ordered Cd0.8Zn0.2S [R3m]
functional: r2SCAN meta-GGA
11 component of the elastic stiffness tensor in Voigt notation: 91.1 GPa
12 component of the elastic stiffness tensor in Voigt notation: 48.0 GPa
13 component of the elastic stiffness tensor in Voigt notation: 45.1 GPa
33 component of the elastic stiffness tensor in Voigt notation: 108 GPa
44 component of the elastic stiffness tensor in Voigt notation: 15.8 GPa
14 component of the elastic stiffness tensor in Voigt notation: -7.8 GPa

SrNi3B [Imma]
functional: r2SCAN meta-GGA
Im ε_inter at ħω = 0.5 eV: 32
Im ε_inter at ħω = 0.75 eV: 40
Im ε_inter at ħω = 1 eV: 39
Im ε_inter at ħω = 1.25 eV: 29
Im ε_inter at ħω = 1.5 eV: 26
Im ε_inter at ħω = 2 eV: 19